[DFT-PBEsol] RuNi3Cu4 in P-4m2, tetragonal (remark: without LO-TO splitting): top optical phonon = 276 cm⁻¹
[r2SCAN+U] hexagonal FeInO3, (10-11) face, half a layer of In termination above 2 O, from the bulk band edges: surface ionization energy = 5.51 eV